The (001) face of β-BaB4O7 (terminated by BaB2O3 (out of BaB4O3) over 2 B (out of BaB4O3), 4 O, 4 O, BaB4O3 and BaB4O3, from the bulk band edges) was studied in HSE, where its surface ionization energy equals 6.4 eV.
The (010) face of BiNbO4 (space group P-1) (terminated by 2 O over Bi, from the bulk band edges) was studied in r²SCAN, where its surface ionization energy equals 5.9 eV.